First-principles data

Task: estimate the r²SCAN result for TlAlF4 (P4/mmm).
Answer: unit cell volume 83.94 Å³ and number of atoms in the cell 6

Q: What does r²SCAN give for Au6InSn (I4/mmm)?
A: The unit cell volume is 307.2 Å³ and the number of atoms in the cell is 16.

Q: What does r2SCAN+U give for CdMnOF2 (Cc)?
A: The unit cell volume (20 atoms) is 274.2 Å³ and the volume per atom is 13.71 Å³.

Q: What does PET-OMAD-S (machine-learned potential) give for Ga2AlP3 (I-4m2)?
A: The unit cell volume (Z = 2) is 242.7 Å³.